DFT results

Ge1 P2 Zn1 (Pna21)
functional: r²SCAN
volume of the unit cell (Z = 4): 318.6 Å³
volume per atom: 19.91 Å³